According to r2SCAN+rVV10, LiTlNpBr$_5$ (space group C2/c) has a heat of formation of -1.58 eV/atom.